Simulation summary

monoclinic hafnium zirconium nitride HfZrN₂ (C2/m, No. 12) by r²SCAN -> volume of the conventional unit cell 188.6 Å³, number of formula units Z 4
Cs3Au2I (P4/mmm) by LDA -> volume of the conventional unit cell (Z = 1) 216.0 Å³, volume per atom 35.99 Å³